First-principles data

Compound, Symmetry, Method, Density of states effective mass for electrons mde with the HSE06 hybrid functional [mₑ]
Ga₂GeSe, I4̄2d, "HSE06 with spin-orbit coupling where it matters, at 300 K", 0.07